trigonal Mg₂Al₂Se₅ (magnesium aluminum selenide) (space group P3̄m1) / r2SCAN+rVV10 / unit-cell volume 208.3 Å³ / number of atoms in the cell 9
tetragonal intermetallic MnPtGa₂ (space group P4/mmm) / MACE-MPA-0 (machine-learned potential) (remark: not the ground state) / unit-cell volume 57.88 Å³ / number of formula units Z 1
tetragonal Mn₃TiN₃ (manganese titanium nitride) (space group P4/mmm) / r²SCAN / volume of the conventional unit cell 71.40 Å³ / number of formula units Z 1
MgTiN2 (space group R-3m) / r²SCAN / unit-cell volume (hexagonal axes, 12 atoms) 118.1 Å³